Simulation summary

With PBEsol+DMFT, we obtain for orthorhombic TiTaAl2 [Cmmm, #65] a Sommerfeld coefficient of 7.588 mJ/(mol K²).
Calculations on a (001)-oriented tetragonal TiCuSb surface [I4/mmm, #139] (20.1 Å thick film) with PBEsol+DMFT yield a Sommerfeld coefficient of 6.612 mJ/(mol K²).
With PBEsol+DMFT, we obtain for cubic niobium nitride (NbN) [Pm-3m, #221] a Sommerfeld coefficient of 4.760 mJ/(mol K²). Measurements on NbN (phase not stated) find a Sommerfeld coefficient of 2.6 mJ/(mol K²) (low-temperature specific heat).
With harmonic phonons in HSE06 (as a correction to r²SCAN's), we obtain for monoclinic Ag2ZnSiSe2S2 [C2, #5] a vibrational entropy at 298 K (HSE06) of 289.6 J/(mol K), a HSE06 harmonic constant-volume heat capacity C_V at 298 K of 182.4 J/(mol K), a high-to-low edge ratio of the lowest-lying vibrational band gap with the HSE06 hybrid functional (1 for a gapless spectrum) of 1.08, a highest zone-centre mode wavenumber from HSE06 neglecting LO/TO splitting of 499 1/cm, a largest imaginary phonon frequency (HSE06, given as negative, 0 if none) of 0 1/cm and a lowest HSE06 optical phonon frequency at Γ (negative if imaginary) of 48 1/cm.
Calculations on monoclinic YScCr2B8 [P2/m, #10] with r2SCAN yield an energy above the hull (EAH) of 10 meV/atom, a crystal binding energy relative to isolated atoms of 6.10 eV atom⁻¹, a Fermi-level density of states of 0.04 per eV per atom, a band-structure Sommerfeld coefficient γ_band of 1.2 mJ/(mol K²) and a density of 4.77 g/cc.
With r2SCAN, we obtain for orthorhombic RbSeF5 [Pnma, #62] an isochoric molar heat capacity at 50 K of 53.9 J/(mol K), an isochoric molar heat capacity at 100 K of 87.5 J/(mol K), an isochoric molar heat capacity at 200 K of 129.5 J/(mol K), an isochoric molar heat capacity at 298 K of 149.1 J/(mol K), an isochoric molar heat capacity at 600 K of 167.3 J/(mol K) and an isochoric molar heat capacity at 1000 K of 171.5 J/(mol K).
Calculations on monoclinic HfZrMo2S4Se4 [C2/m, #12] with PBEsol+DMFT yield a Sommerfeld coefficient of 8.05 mJ/(mol K²).
Calculations on Zr4VMo5Ir2 [Amm2] (+3.6% shear strain between [100] and [001]) with PBEsol+DMFT yield a Sommerfeld coefficient of 26.10 mJ/(mol K²).
Calculations on rhombohedral Ca2AsI [R-3m, #166] with LDA yield a lowest zone-center optical phonon frequency (negative if imaginary) of 69.56 1/cm, a mean linear expansion coefficient α at 300 K of 18.19 ppm/K, a CTE perpendicular to c at 300 K of 15.70 ppm/K, an α_c at 300 K of 23.17 ppm/K, a mode-averaged Grüneisen parameter at T = 300 K of 1.481 and a constant-pressure heat capacity at 300 K of 97.88 J/(mol K).
Calculations on monoclinic Y6SiSe5 [C2/m, #12] with r2SCAN yield an energy above the hull (EAH) of 0.0 meV/atom, a crystal binding energy relative to isolated atoms of 5.41 eV atom⁻¹, a Fermi-level density of states of 0.39 per eV per atom, a band-structure Sommerfeld coefficient γ_band of 11.0 mJ/(mol K²) and a density of 5.46 g/cc.
Calculations on monoclinic Ca8Ir2Sn [C2, #5] with r2SCAN yield an energy above the hull (EAH) of 89 meV/atom, a crystal binding energy relative to isolated atoms of 3.46 eV atom⁻¹, a Fermi-level density of states of 0.53 per eV per atom, a band-structure Sommerfeld coefficient γ_band of 13.6 mJ/(mol K²), a density of 3.95 g/cc and a SOC-corrected formation energy of -0.339 eV atom⁻¹.
With PBEsol+DMFT, we obtain for orthorhombic Co2PdCu3Sn2 [Fmmm, #69] a Sommerfeld coefficient of 26.872 mJ/(mol K²).